Computed values

Task: estimate the G0W0 from r2SCAN result for Ta2SbO6F in Imma (start: r²SCAN).
Answer: smallest direct quasiparticle gap from G0W0 on top of r2SCAN 3.63 eV and offset of the smallest direct gap above the band gap in G0W0 starting from r2SCAN 0.05 eV

Task: estimate the G0W0 from r2SCAN result for alpha-strontium metatantalate (start: r²SCAN).
Answer: smallest direct quasiparticle gap from G0W0 on top of r2SCAN 5.28 eV and offset of the smallest direct gap above the band gap in G0W0 starting from r2SCAN 0.00 eV
In experiments on SrTa2O6 (Pnma), the band gap is 4.4 eV (orthorhombic).